| compound | space group | system | method | maximum host-atom displacement Δr$_{max}$ [Å] |
|---|---|---|---|---|
| scandium silicide (Sc$_{3}$Si) | Pnma | neutral Sc vacancy (12-fold site), 32 atoms/cell | r2SCAN | 0.207 |
| Sn$_{5}$Si$_{2}$Ge$_{7}$ | R3m | neutral Sn vacancy (site 5 of 5), 42 atoms/cell | r2SCAN | 2.574 |
| potassium yttrium oxide (KYO$_{2}$) | P6$_{3}$/mmc | neutral native O interstitial, 32 atoms/cell | PBEsol | 0.540 |